triclinic lead pyrovanadate in P-1, No. 2; G₀W₀@r2SCAN (with r2SCAN's spin-orbit coupling added); calculated direct QP gap (G₀W₀+SOC) 3.52 eV; smallest vertical gap minus band gap by single-shot GW including spin-orbit effects 0.20 eV
BN in P-6m2; G₀W₀@r2SCAN (without spin-orbit coupling, for such light atoms); calculated direct QP gap (G₀W₀+SOC) 6.82 eV; smallest vertical gap minus band gap by single-shot GW including spin-orbit effects 0.26 eV